Stillinger-Weber (force field) predicts that S2SeTe3Zn6 (space group P31m) has a unit-cell volume (Z = 1) of 296.6 Å³.
hybrid DFT (HSE06) predicts that AlGa3N4 (space group P63mc) has a volume of the conventional unit cell of 177.9 Å³ and a number of atoms in the cell of 16.
hybrid DFT (HSE06) predicts that Ag4PdSr (space group P-6m2) has a cell volume V of 128.2 Å³, a number of atoms in the cell of 6 and a volume per atom of 21.37 Å³.
hybrid DFT (HSE06) gives GeO6Si2 (space group C2) a unit cell volume of 239.9 Å³ and a number of formula units Z of 2.
r²SCAN+rVV10 gives CoCl2 (cobalt chloride) (space group Fm-3m) (remark: not the ground state) a volume of the conventional unit cell of 224.3 Å³ and a number of atoms in the cell of 12.
vdW-DF-cx gives CeRu2Si2 (space group I4/mmm) a conventional cell volume of 166.9 Å³ and a number of atoms in the cell of 10.
DFT (PBEsol) gives InMgPdZr (space group F-43m) a cell volume V of 302.3 Å³ and a number of formula units Z of 4.
r²SCAN+U predicts that Ca2FeO6Zn (space group R-3) has a volume of the unit cell (hexagonal axes, 30 atoms) of 324.9 Å³ and a volume per atom of 10.83 Å³.
PET-OMat-S (machine-learned potential) predicts that Si6TbY2 (space group R-3m) (remark: not the ground state) has a volume of the unit cell (hexagonal axes) of 517.7 Å³ and a number of formula units Z of 3.
r²SCAN+rVV10 gives Ni3SeO8 (space group R-3m) a unit-cell volume (hexagonal axes, 36 atoms) of 367.2 Å³.
DFT (PBEsol) predicts that Dy3O16ScV4 (space group P-4m2) has a unit cell volume of 306.0 Å³ and a number of atoms in the cell of 24.
PET-MAD-S 1.6 (machine-learned potential) gives N2TaV (space group Pmm2) a unit-cell volume (Z = 1) of 39.18 Å³.
r²SCAN+rVV10 gives Hf3Se6Te2Zr (space group Pm) a unit cell volume of 324.2 Å³ and a number of formula units Z of 1.
DFT (PBE) predicts that Ge2O12SiSn3 (space group P2) has a volume of the conventional unit cell of 292.9 Å³ and a number of formula units Z of 1.
DFT (PBEsol) gives O6PbRuSrZr (space group I-4) a unit cell volume (Z = 2) of 258.3 Å³.
hybrid DFT (HSE06) gives Ba2CoNZn (space group P4/mmm) a cell volume of 118.2 Å³ and a number of atoms in the cell of 5.
DFT (PBEsol) predicts that CuSeO4 (copper selenate) (space group Cmcm) has a unit cell volume of 286.3 Å³, a number of formula units Z of 4 and a volume per atom of 11.93 Å³.
r²SCAN+rVV10 gives Hf6CdAg5 (space group Cmm2) a volume of the conventional unit cell of 463.7 Å³ and a number of formula units Z of 2.
MACE-MPA-0 (machine-learned potential) gives CaO8SnSrTi2 (space group Cm) a unit cell volume of 359.7 Å³ and a number of atoms in the cell of 26.
DFT (r2SCAN) predicts that InGa4P5 (space group Cm) has a cell volume V (20 atoms) of 424.9 Å³ and a volume per atom of 21.25 Å³.
rev-vdW-DF2 gives BaSrPdZn (space group R3m) a cell volume (hexagonal axes) of 418.4 Å³, a number of formula units Z of 3 and a volume per atom of 34.87 Å³.
hybrid DFT (HSE06) predicts that GeSb3 (space group R-3m) has a unit-cell volume (hexagonal axes) of 690.2 Å³ and a number of formula units Z of 6.
rev-vdW-DF2 predicts that BiO32P8Sb7 (space group Cm) has a unit-cell volume (Z = 2) of 1311 Å³ and a volume per atom of 13.66 Å³.
DFT (PBEsol) predicts that MgO6SiY2 (space group I4/m) has a unit cell volume of 202.0 Å³, a number of formula units Z of 2 and a volume per atom of 10.10 Å³.
DFT (r2SCAN) gives Ca3MgAg2 (space group P4/mmm) a unit cell volume (Z = 1) of 162.7 Å³ and a volume per atom of 27.12 Å³.
hybrid DFT (HSE06) predicts that CoMgNi3O8 (space group R-3m) has a cell volume V (hexagonal axes, 39 atoms) of 391.0 Å³.
DFT (r2SCAN) predicts that AlNZr2 (space group Cmcm) has a volume of the unit cell (16 atoms) of 254.2 Å³ and a volume per atom of 15.89 Å³.
hybrid DFT (HSE06) predicts that GeSe4Zn2 (space group I-42m) has a unit cell volume of 349.3 Å³ and a number of formula units Z of 2.
PET-MAD-S 1.6 (machine-learned potential) gives AuHgPbSb2 (space group Cm) a unit cell volume of 559.6 Å³ and a number of atoms in the cell of 20.
DFT (PBEsol) predicts that AuBi2NiSn6 (space group P2) has a unit cell volume (Z = 1) of 245.5 Å³ and a volume per atom of 24.55 Å³.
DFT (PBEsol) predicts that Cl6CsLi2Rh (space group R-3) has a conventional cell volume (hexagonal axes, 30 atoms) of 795.6 Å³.
DFT (PBEsol) gives N4ScZr3 (space group Pm-3m) a unit cell volume of 92.96 Å³ and a number of formula units Z of 1.